Calculated properties

We ran DFT (r2SCAN) on Ge2 La2 N1 Nb2 (#139) and found that its bulk modulus B is 103 GPa. We ran r2SCAN+rVV10 on K1 Ta1 Te2 (#194) and found that its bulk modulus B is 52 GPa. When Cu1 Ge4 Pd3 Sr2 (#115) is calculated with DFT (r2SCAN), the bulk modulus B is 90 GPa. We ran DFT (r2SCAN) on YAuZnIn (F-43m) and found that its bulk modulus B is 88 GPa. When Cu1 In1 Mg1 Te3 (#21) is calculated with r2SCAN+rVV10, the bulk modulus B is 47 GPa. When Ac1 In1 Li2 S1 Se3 (#8) is calculated with PET-OMat-S+D3(BJ) (machine-learned potential), the bulk modulus B is 51 GPa. When Ba3Sn2As4 (P21/c) is calculated with r2SCAN+rVV10, the bulk modulus B is 40 GPa. When Fe1 Mg1 O4 Ti1 (#91) is calculated with r2SCAN+U, the bulk modulus B is 164 GPa. We ran DFT (r2SCAN) on Ge1 Ru6 Ta5 (#71) and found that its bulk modulus B is 267 GPa. We ran DFT (r2SCAN) on Cu2 Ga2 La1 Y2 (#166) and found that its bulk modulus B is 62 GPa. When Nd1 Ni1 Ru1 (#74) is calculated with DFT (r2SCAN), the bulk modulus B is 139 GPa. When YSc2P3 (P-3m1) is calculated with DFT (r2SCAN), the bulk modulus B is 97 GPa. We ran r2SCAN+rVV10 on 4H-SnS2 and found that its bulk modulus B is 36 GPa. Experiment gives SnS2 (berndtite, P-3m1) a bulk modulus of 29 GPa (single crystal, linear P-V fit to 5 GPa, static compression). When B2 La1 Ni2 (#15) is calculated with DFT (r2SCAN), the bulk modulus B is 153 GPa. We ran DFT (r2SCAN) on Mg4TiTa3N8 (R-3m) and found that its bulk modulus B is 229 GPa. When Ga2 La1 Ni1 Ru1 (#119) is calculated with DFT (r2SCAN), the bulk modulus B is 104 GPa. When Cd1 P4 (#14) is calculated with DFT (r2SCAN), the bulk modulus B is 64 GPa. We ran PET-OMat-S (machine-learned potential) on As6 Ga8 P1 Sb1 (#160) and found that its bulk modulus B is 58 GPa. We ran r2SCAN+rVV10 on C14H20Cl2N2Na2O7S2 (#5) and found that its bulk modulus B is 17 GPa. We ran DFT (r2SCAN) on olivine-type NaYGeO4 and found that its bulk modulus B is 96 GPa. When La2MgMoO6 (P21/c) is calculated with r2SCAN+U, the bulk modulus B is 155 GPa. We ran DFT (r2SCAN) on F8 K2 Ni3 (#12) and found that its bulk modulus B is 52 GPa. When Ge2 Pt1 (#225) is calculated with DFT-PBEsol, the bulk modulus B is 132 GPa. When BaB2PbO6 (R-3) is calculated with DFT-PBEsol, the bulk modulus B is 93 GPa.